tetragonal Cu₈Sb (I4/mmm); r²SCAN; E_form 0.06 eV atom⁻¹
monoclinic Sr₃Ce₂ThN₆ (C2/m); r²SCAN; E_form -1.44 eV atom⁻¹
hexagonal Sr₂LaAu₆ (P6/mmm); r²SCAN; E_form -0.81 eV atom⁻¹
Mg3Ir8B6 (Fmmm); r²SCAN; E_form -0.45 eV atom⁻¹